Computed values

When ordered Hg0.5Zn0.5S0.5Te0.5 (R3m) is calculated with r2SCAN, the volume of the conventional unit cell (hexagonal axes, 12 atoms) is 326.7 Å³ and the volume per atom is 27.22 Å³.

When skutterudite RhSb3 is calculated with r2SCAN, the cell volume V is 807.4 Å³ and the number of formula units Z is 8.

We ran HSE06 on hexagonal SmMnO3 and found that its conventional cell volume is 391.5 Å³ and its number of formula units Z is 6.

When Al12 Zn1 (P63/m) is calculated with r2SCAN, the unit cell volume (52 atoms) is 826.8 Å³ and the volume per atom is 15.90 Å³.

We ran HISS on InB2P3 (P3m1) and found that its conventional cell volume (Z = 1) is 94.47 Å³ and its volume per atom is 15.75 Å³.

We ran PET-OMAD-S (machine-learned potential) on Cl6 Rb2 Sc1 Tl1 (Fm-3m) and found that its unit cell volume (Z = 4) is 1289 Å³.

We ran WC on β-cristobalite SiO2 (I-42d) and found that its volume of the unit cell (Z = 4) is 183.6 Å³.

When PtAl3 (Pmmn) is calculated with LDA, the unit cell volume is 122.3 Å³, the number of formula units Z is 2 and the volume per atom is 15.29 Å³.

When Au4 La3 Lu1 O4 (I4mm) is calculated with r2SCAN, the unit-cell volume (Z = 2) is 472.5 Å³.

When InSn4Sb7 (P3m1) is calculated with r²SCAN+rVV10, the unit cell volume is 414.1 Å³ and the number of atoms in the cell is 12.

When ordered Al0.75Ga0.25N (P-4m2) is calculated with PET-OMAD-S (machine-learned potential), the unit-cell volume is 85.70 Å³, the number of atoms in the cell is 8 and the volume per atom is 10.71 Å³.

When CaMg31Ge16 (I-43m) is calculated with B3LYP, the unit-cell volume (Z = 2) is 2137 Å³.